Simulation summary

[r2SCAN] NbNi₂Zn (Fm3̄m, #225): volume of the conventional unit cell = 206.6 Å³, number of formula units Z = 4, volume per atom = 12.91 Å³
[LDA] Cu2MoSe4 (I-42m): volume of the conventional unit cell (14 atoms) = 302.7 Å³
[PET-OMAD-S (machine-learned potential)] Nb3Ga2C (P4132): volume of the conventional unit cell = 345.9 Å³, number of formula units Z = 4, volume per atom = 14.41 Å³
[PET-MAD-S 1.6 (machine-learned potential)] Au₂PdIn (P4/mmm, #123): volume of the conventional unit cell = 70.08 Å³, number of formula units Z = 1
[r²SCAN+D3(BJ)] ZrW2MoSe3S5 (Pm): volume of the conventional unit cell (12 atoms) = 239.0 Å³
[r2SCAN] SrLaBS₄ (P2₁/m, #11): volume of the conventional unit cell (14 atoms) = 309.5 Å³
[PBEsol+D3(BJ)] GaTeH (P1) (remark: doubtful: it relaxed to a cell whose proportions differ from the given one's by over 8%): volume of the conventional unit cell (Z = 2) = 132.7 Å³
[mBEEF] CdAlInS₄ (I4̄, #82): volume of the conventional unit cell = 360.4 Å³, number of formula units Z = 2
[r²SCAN+rVV10] RbInSiO₄ (Pna2₁, #33): volume of the conventional unit cell (Z = 4) = 462.3 Å³, volume per atom = 16.51 Å³
[PBEsol] ErRePt₄ (F4̄3m, #216): volume of the conventional unit cell (24 atoms) = 402.5 Å³
[r2SCAN] Zr₄CuAg (P4/mmm, #123): volume of the conventional unit cell (6 atoms) = 121.8 Å³
[r²SCAN+rVV10] MgAg2SnS4 (P-42m): volume of the conventional unit cell = 188.2 Å³, number of atoms in the cell = 8
[r²SCAN-L] AsSeI (P21/c): volume of the conventional unit cell = 393.2 Å³, number of formula units Z = 4
[r2SCAN] CeCoGeH (P4/nmm, #129): volume of the conventional unit cell = 117.0 Å³, number of atoms in the cell = 8
[HSE12s] Y₂Pt₃Si (R3̄m, #166): volume of the conventional unit cell (hexagonal axes, Z = 3) = 321.2 Å³, volume per atom = 17.84 Å³
[rSCAN] 2H-germanium: volume of the conventional unit cell = 91.92 Å³, number of atoms in the cell = 4, volume per atom = 22.98 Å³